Simulation summary

B2CSe (#122) / DFT-r2SCAN / lowest ω_opt(Γ) (< 0 if imaginary): 248.5 1/cm / coefficient of linear expansion at 300 K averaged over the three principal axes: 3.957 10⁻⁶/K / CTE perpendicular to c at 300 K: 4.701 10⁻⁶/K / linear thermal expansivity along c at 300 K: 2.468 10⁻⁶/K / Grüneisen parameter at 300 K: 0.985 / constant-pressure heat capacity (Cp) at 300 K: 56.80 J/(mol K)
ordered Ga0.25Al0.75N (#8) / DFT-PBEsol / lowest ω_opt(Γ) (< 0 if imaginary): 182.4 1/cm / coefficient of linear expansion at 300 K averaged over the three principal axes: 3.091 10⁻⁶/K / Grüneisen parameter at 300 K: 0.747 / constant-pressure heat capacity (Cp) at 300 K: 31.92 J/(mol K) / 298.15 K entropy: 23.92 J/(mol K)
Ti3C2N (#139) / DFT-r2SCAN / lowest ω_opt(Γ) (< 0 if imaginary): 258.0 1/cm / coefficient of linear expansion at 300 K averaged over the three principal axes: 6.059 10⁻⁶/K / Grüneisen parameter at 300 K: 1.700 / constant-pressure heat capacity (Cp) at 300 K: 106.50 J/(mol K) / 298.15 K entropy: 80.40 J/(mol K)
TiNbAl2 (#123) / DFT-r2SCAN / lowest ω_opt(Γ) (< 0 if imaginary): 244.8 1/cm / coefficient of linear expansion at 300 K averaged over the three principal axes: 7.822 10⁻⁶/K / Grüneisen parameter at 300 K: 1.414 / constant-pressure heat capacity (Cp) at 300 K: 91.24 J/(mol K) / 298.15 K entropy: 98.96 J/(mol K)